Computed values

tetragonal MoMnRh14 [#123]
functional: r2SCAN
formation energy: -0.11 eV per atom

bilayer Td-MoTe2
functional: r²SCAN+rVV10
remark: this method failed a lab check: work of separation
interfacial work of separation: 0.330 J/m²

ScZrZn3 [Cmcm]
functional: r2SCAN
volume: 17.8 Å³/atom

YRh5 on top of indium phosphide (110)
functional: r²SCAN with HSE06 band edges
remark: this method failed its lab check
n-type SBH: 0.34 eV
p-type SBH: 0.99 eV

Sc2Zr3Ge4 [P21/c]
functional: r2SCAN
mean net atomic charge of Sc from Bader analysis: 1.51 e
mean net atomic charge of Zr from Bader analysis: 1.27 e
mean net atomic charge of Ge from Bader analysis: -1.71 e

ScRh3 on 4H-SiC(0001)
functional: r²SCAN with HSE06 band edges
remark: this method failed its lab check
n-type SBH: 1.38 eV
p-type SBH: 1.75 eV

rhombohedral K2AuInI6 [#146]
functional: r²SCAN+rVV10
3p orbital population per K atom (occupied states): 6.0
barycentre of the filled part of the K 3p band referenced to the valence band edge Ev: -13.18 eV
5d orbital population per Au atom (occupied states): 9.8
barycentre of the filled part of the Au 5d band referenced to the valence band edge Ev: -2.55 eV
5s orbital population per In atom (occupied states): 1.1
barycentre of the filled part of the In 5s band referenced to the valence band edge Ev: -5.69 eV

rhombohedral MgMnC2O6 [#148], (10-10)-plane biaxial strain: -0.5%
functional: HSE06
lowest optical-branch frequency at the BZ center (negative for an imaginary mode): 177.9 cm-1

cubic zirconium vanadate [#205], positive charge carriers (holes)
functional: r²SCAN + SOC
remark: The holes are so heavy that they may hop rather than move in bands, which the calculation assumes
thermopower at 600 K for a doping level of 1e+18 cm⁻³: 809 μV/K
thermopower at 600 K for a doping level of 1e+19 cm⁻³: 610 μV/K
thermopower at 600 K for a doping level of 1e+20 cm⁻³: 412 μV/K
thermopower at 600 K for a doping level of 1e+21 cm⁻³: 209 μV/K

wurtzite-stannite copper cadmium germanium sulfide (010) surface, outermost layer 2 S, subsurface 2 Cu
functional: r2SCAN
surface energy: 0.24 J/m²

cubic nickel monoaluminide (111)/cubic gallium phosphide (111)B, fit 3
functional: r²SCAN+rVV10 with HSE06 band edges
remark: this method failed a lab check: a barrier's change between two metals on one substrate
n-type SBH: 1.44 eV
p-type SBH: 0.772 eV

Zr6Fe2Pt [Immm]
functional: r2SCAN
formation energy: -0.23 eV per atom

triclinic ordered Pt5Sn0.5Ge0.5 [#2]
functional: PET-OMAD-S (machine-learned potential)
Hill shear modulus: 40.89 GPa
Young's modulus (Voigt–Reuss–Hill average): 115.8 GPa
highest phonon frequency at q = 0 for the cell used in the calculation: 203.1 cm-1
excess enthalpy over a mechanical mixture of C2/m Pt5Ge and C2/m Pt5Sn: 15.74 meV per atom
Hill-averaged Poisson ratio: 0.416
speed of sound (longitudinal, polycrystalline): 3.846 km/s

scheelite-type CaMoO4 [I41/a], Mn on Mo's site
functional: DD-RSH-CAM
remark: further charges may be stable
E_ZPL (electron capture, initial charge 0): 4.77 eV
reorganization energy for electron capture by the q = 0 defect: 1.09 eV
average phonon energy for electron capture in charge state 0: 79 meV
HR factor S, lower limit (e⁻ capture, charge state 0): 13.7
classical NMP barrier (e⁻ capture, initial charge state 0): 3.12 eV
luminescence peak if a centre of charge 0 captures an electron radiatively: 3.68 eV

rhombohedral Rb2ScV3F12 [#166]
functional: r2SCAN
average spin moment per V atom including induced moments: 2.67 μB

orthorhombic La2RhN3 [#71]
functional: r2SCAN
ε2^inter(0.5 eV): 8.5
ε2^inter(0.75 eV): 5.5
ε2^inter(1 eV): 4.1
ε2^inter(1.25 eV): 4.9
ε2^inter(1.5 eV): 4.4
ε2^inter(2 eV): 4.8